First-principles data

r²SCAN run on Au1 F4 Na1 (P4/mbm) finished: crystal density = 5.87 g/cm3, formation energy with respect to competing phases = 18 meV per atom, cohesive energy = 3.23 eV atom⁻¹ [measured: Au1 F4 Na1 (KBrF4 type, I4/mcm): density 5.88 g/cm³ (powder, X-ray density)]
rev-vdW-DF2 run on I3 Sb1 (Immm) finished: total magnetic moment per atom = 0.00 μB/atom